Crystal  Space group  Functional  Incompressibility [GPa]
BaSr₃Mn₄O₁₂  P-6m2  r2SCAN+U  136
HfFeNiAl  F-43m  DFT-r2SCAN  157